Task: estimate the PET-OMat-S (machine-learned potential) result for monoclinic Ta2WNbC2 (Pm).
Answer: polycrystalline shear modulus in the Voigt-Reuss-Hill approximation 112.8 GPa, E_Hill 293.8 GPa, isotropic Poisson ratio (VRH) 0.302, speed of sound (longitudinal, polycrystalline) 5.448 km s⁻¹, aggregate shear-wave velocity V_S 2.901 km s⁻¹ and Debye temperature from elastic wave velocities 403.5 K

Task: estimate the r2SCAN meta-GGA result for a (110)-oriented surface of monoclinic ordered TlAgHg0.5Zn1.5As2Se6 (C2).
Answer: surface energy 0.34 J/m^2

Task: estimate the AMSET without the carriers' screening of phonons (r2SCAN's bands fitted to HSE06's, with spin-orbit coupling) result for rhombohedral CsGe7P15 (R3m) (temperature: 900, bands: hse06, carriers: electrons, doping: 19).
Answer: AMSET-calculated electron mobility μ_e at 900 K 52 cm²/Vs, electron mobility μ_e at 900 K along the second-highest-mobility axis (AMSET) 50 cm²/Vs, Fröhlich scattering fraction for electrons in the impurity-free crystal at 900 K 87 %, 1/τ_POP (electrons, pure crystal, 900 K) 57.0 per ps, AMSET-calculated mobility at 900 K for an electron concentration of 10¹⁹ cm⁻³ 39 cm²/Vs and n-type electrical conductivity from AMSET at a carrier density of 10¹⁹ cm⁻³ and T = 900 K 63 S/cm

Task: estimate the DFT (PBEsol) result for orthorhombic K2PdSe2 (Immm).
Answer: theoretical VBM–CBM gap 0.76 eV

Q: What does r2SCAN with spin–orbit coupling give for monoclinic Mn2AuSe4 (C2/m)?
A: The Au orbital magnetic moment (spin quantization axis along b) is 0.024 μ_B.

Task: estimate the r2SCAN+rVV10 result for monoclinic Ba2SiSe3S (P21/m).
Answer: incompressibility 30 GPa

Q: What does r2SCAN+rVV10 give for Fm-3m GeTe(110) deposited on F-43m TiPtSn(110)?
A: The W_sep is 1.82 J/m^2, the shortest distance across the interface is 2.64 Å and the interface dipole barrier is 0.175 eV.

Task: estimate the r2SCAN meta-GGA result for tetragonal Zr3Al2 (P42/mnm).
Answer: shear elastic modulus 68.2 GPa and E-modulus 170 GPa